Sr2Mn2BiSbH2 in P4mm, no. 99 / HSE06 / total magnetic moment per atom: 0.0 μB/atom
Gd3Ag3Si2Ge in P-62m / HSE06 / total magnetic moment per atom: 2.4 μB/atom
ZrNbVN3 in P6322 / PBEsol / total magnetic moment per atom: 0.0 μB/atom
Ni3OF5 in Pmn2_1, no. 31 / r²SCAN+U / total magnetic moment per atom: 0.0 μB/atom
Ta-Cr-Co-Ni compound Ta2Cr2CoNi in Amm2, no. 38 / r2SCAN / total magnetic moment per atom: 0.3 μB/atom
Na2EuIO6 in P2_1/c, no. 14 / r2SCAN / total magnetic moment per atom: 0.6 μB/atom
sodium actinium neptunium sulfide (Na4Ac3NpS8) in R-3m, no. 166 / r²SCAN+rVV10 / total magnetic moment per atom: 0.2 μB/atom
NiSe2O5 (nickel diselenite) in C2/c, no. 15 / r²SCAN+U / total magnetic moment per atom: 0.0 μB/atom
ordered Zr0.875Ti0.125N in Fm-3m, no. 225 / r2SCAN / total magnetic moment per atom: 0.0 μB/atom
Rh-Pd-Cu compound RhPd2Cu in P4/mmm, no. 123 / r2SCAN / total magnetic moment per atom: 0.5 μB/atom
BaMg2Cd2Te5 in P-4m2 / r2SCAN / total magnetic moment per atom: 0.0 μB/atom
magnesium cobalt oxide (MgCoO2) in P4/mmm, no. 123 / r²SCAN+U / total magnetic moment per atom: 0.0 μB/atom
lanthanum chromium carbide (LaCr4C4) in I4/m, no. 87 / r2SCAN / total magnetic moment per atom: 0.0 μB/atom
FePd (iron palladium) in I4_1/amd, no. 141, +0.5% biaxial strain in the (001) plane / OFR2 / total magnetic moment per atom: 1.7 μB/atom; vs experiment: unstrained FePd (disordered fcc, Fm-3m): saturation moment per atom = 1.5 μB (298 K, atomically disordered)
ordered Ba0.5Sr0.25Ca0.25 in Pmmm, no. 47 / r2SCAN / total magnetic moment per atom: 0.1 μB/atom
cesium lithium titanium fluoride (Cs2LiTi3F12) in R-3m, no. 166 / r²SCAN+U / total magnetic moment per atom: 0.2 μB/atom
YSe3O9 in Cc / r2SCAN / total magnetic moment per atom: 0.1 μB/atom
molybdenum oxide (Mo4O11) in Cc, no. 9 / r²SCAN+U / total magnetic moment per atom: 0.0 μB/atom
ordered Zr0.5Ti0.5Nb in P4mm, no. 99 / r2SCAN / total magnetic moment per atom: 0.0 μB/atom
nickel copper fluoride (NiCuF6) in R-3, no. 148, (11-20) facet, 12.2 Å film / r2SCAN (remark: doubtful: the cells may be in different spin or electronic states, so their differences needn't come from the stated change) / total magnetic moment per atom: 0.3 μB/atom
Fe5Sn(PO4)6 in R3, no. 146 / r²SCAN+U / total magnetic moment per atom: 0.1 μB/atom
cadmium beryllium telluride (CdBe4Te5) in Pmn2_1, no. 31 / r2SCAN / total magnetic moment per atom: 0.0 μB/atom
Nb-Co-Ir-Zn compound NbCoIrZn in F-43m, no. 216 / r2SCAN / total magnetic moment per atom: 0.0 μB/atom
cesium barium manganese hydride (CsBa2Mn2H11) in I4/mmm, no. 139 / r2SCAN / total magnetic moment per atom: 0.5 μB/atom